Calculated properties

[rSCAN] KSnO3 (P4mm), +5.4% shear strain between [100] and [001]: density of states within about 0.2 eV of the Fermi level = 0.974 states/eV per atom
[PBE] wurtzite InN (P63mc), +4.5% biaxial strain in the (0001) plane: energy relative to the unstrained cell = 43.62 meV/atom, mean in-plane stress, positive in tension = 8.892 GPa
[r²SCAN] HfNiBe2 (Cmcm): formation energy = -0.3 eV/atom
[r²SCAN] PbZrS3 (Pnma, no. 62): density = 5.58 g/cm³, cohesive energy = 4.79 eV/atom
[PBE] HfSnSi2O8 (I-4m2, no. 119), neutral vacant silicon site (Va_Si) (site 1 of 2), supercell of 36 atoms: mean outward shift of the defect site's first shell of neighbours = 0.057 Å, largest shift of a host atom = 0.080 Å
[r2SCAN+rVV10] Tl3SbS4 (P-1, no. 2): density = 6.51 g/cm³, energy above competing phases = -11 meV/atom, cohesive energy = 3.16 eV/atom; vs expt.: Tl3SbS4 (P1): density 6.45 g/cm³ (X-ray density, X-ray diffraction)
[TPSS] SrCaSi (Pnma, no. 62), biaxially strained by +2% in the (001) plane: calculated smallest direct gap = 0.570 eV
[PET-OMAD-S (machine-learned potential)] RuCoAl2 (P4/mmm, no. 123) (remark: without LO-TO splitting): highest zone-center phonon frequency = 388 cm-1
[r²SCAN] Ra2SiO4 (C2/m, no. 12): volume = 18 Å³/atom
[r2SCAN+rVV10] Li2Si6O13 (Cc, no. 9): volume = 14 Å³/atom
[r²SCAN] LiZr5Sb3 (P6_3/mcm, no. 193): formation energy = -0.7 eV/atom
[VASP (PBEsol with hybrid band edges)] SnSe:Na ([Na] = 10^19.9 cm⁻³, growth temperature 295 °C, anion share 1): log10 of the holes per cm³ = 19.90, acceptor level = 0.00163 eV, log10 of the compensating charge per cm³ = 15.53, log10 of the solubility per cm³ = 19.40, supersaturation = 0.137 eV
[r²SCAN] TlPb2Ta3O10 (P4/mmm, no. 123) (remark: or more): electron mass in the heaviest direction = 50 mₑ
[PBE] PbB2O3F2 (P31m): density = 5.87 g/cm³, energy above competing phases = 4 meV/atom, cohesive energy = 5.77 eV/atom
[r²SCAN] Ra3Al2Sn2 (Immm, no. 71): phonon-limited resistivity at 300 K along the best direction = 51.90 μΩ cm
[MACE-MPA-0 (machine-learned potential)] Sc2O2Se (I4/mmm, no. 139): lowest optical phonon at the zone centre (negative if imaginary) = 21.45 cm⁻¹